Computed values

Calculations on Y6ScSe8 (Fm-3m) with r2SCAN+rVV10 yield an E_f of -2.1 eV atom⁻¹.
Calculations on MgSnO₃ (#140) with r2SCAN yield an E_f of -1.9 eV atom⁻¹.
With r2SCAN, we obtain for AgCuGeF₆ (#163) an E_f of -2.0 eV atom⁻¹.
Calculations on Fe(NH3)2PO4 (P21/c) with r2SCAN+U yield an elastic constant C46 of 3.7 GPa.
Calculations on Ca₃La₁₂Ni₅N₁₅ (#3) with r2SCAN (remark: the magnetic order is undecided) yield a net spin moment of 0.1 μ_B/atom.
Calculations on Sm2Pt6P3 (I41/amd) with r2SCAN yield a real permittivity ε′ at 633 nm of 2.1 and an Im(ε) at 633 nm of 18.
With r2SCAN, we obtain for ZnCrO4 (Cmcm) (at 300 K) a median mean free path of heat-carrying phonons of 18 nm, a κ-weighted median phonon speed of 2.9 km/s and a median relaxation time of heat-carrying phonons of 5.5 ps.
With r2SCAN, we obtain for La₂Pd₂GeP (#187) a small-sphere absorption in water over the 400–700 nm range of 17 μm²/μm³ and a small-sphere absorption in water over the 700–1350 nm range of 7.3 μm²/μm³.
With r2SCAN, we obtain for BaCaMgTe₃ (#160) a cell volume per atom of 37 Å³ per atom.
Calculations on electron transport in SrS (#221) with r2SCAN with spin–orbit coupling yield a peak τ-scaled power factor σS²/τ at 300 K under the constraint abs(S) ≥ 100 μV K⁻¹ of 7.4 ×10¹⁰ W/(m K² s) and a peak τ-scaled power factor σS²/τ at 600 K under the constraint abs(S) ≥ 100 μV K⁻¹ of 34 ×10¹⁰ W/(m K² s).
Calculations on Oᵢ in rh-In₂O₃ with r2SCAN with HSE06 band edges yield a photoluminescence linewidth at 300 K for recombination of a conduction-band electron with the defect in charge state +1 of 0.61 eV.
Calculations on C₆H₁₆Ag₂Cl₄N₂ (#14) with HSE06 yield a theoretical energy band gap of 4.5 eV.